DFT results

Pt₄Si (space group Cmmm, no. 65), (131) surface plane | r2SCAN meta-GGA | surface energy: 1.63 J/m²
FeCu8 (space group I4/mmm), (001) surface, 7.1 Å film | MACE-MPA-0 (machine-learned potential) (remark: not the ground state) | surface energy: 1.43 J/m²
hexagonal SnNi₃, (213̄0) surface plane, no spin | DFT (PBEsol) | surface energy: 1.81 J/m²
BaCoO₃ (barium cobaltate) (space group Cmcm, no. 63), (010) surface plane, 9.6 Å film | r2SCAN meta-GGA | surface energy: 0.68 J/m²
β-tellurium(IV) oxide (space group Pbca, no. 61), (001) surface plane | r2SCAN+D4 | surface energy: 0.21 J/m²
USiSe (space group I4/mmm, no. 139), (100) surface plane, 7.7 Å film | DFT (PBEsol) | surface energy: 1.49 J/m²
Ru2Si (space group Pnma), (210) surface, ending in Ru over Si, Ru and Ru | r2SCAN meta-GGA | surface energy: 2.26 J/m²
Sc2Pt2GeTe (space group I-42d), (112) surface | r2SCAN meta-GGA (remark: may be polar) | surface energy: 1.28 J/m²
Pt₅ScGe (space group P4/mmm, no. 123), (001) surface plane | r2SCAN meta-GGA | surface energy: 1.61 J/m²
MgAl₂O₄ (magnesium aluminium oxide) (space group R3̄, no. 148), (101̄0) surface plane | r2SCAN meta-GGA | surface energy: 1.51 J/m² [experiment: MgAl2O4 (spinel, Fd-3m): mean surface energy 1.8 J/m² (surface enthalpy, average over faces, derived indirectly, oxide melt solution calorimetry)]
β-trimagnesium diarsenide (space group P3̄m1, no. 164), (0001) surface plane | r2SCAN+rVV10 | surface energy: 0.80 J/m²
InAgLaMg (space group F4̄3m, no. 216), (110) surface plane, 10.3 Å film | PET-MAD-S 1.6 (machine-learned potential) | surface energy: 0.80 J/m²
PbAs2O6 (space group P-31m), (0001) surface | r2SCAN meta-GGA | surface energy: 0.46 J/m²
Ag₄CaBa (space group P6/mmm, no. 191), (112̄4) surface plane | r2SCAN meta-GGA | surface energy: 0.66 J/m²
Mo8ClF47 (space group I4mm), (103) surface | r2SCAN+rVV10 (remark: perhaps lowered by a distortion) | surface energy: 0.04 J/m²
scheelite hafnium germanate, (101) surface plane, terminated by HfO over O | r2SCAN meta-GGA | surface energy: 1.78 J/m²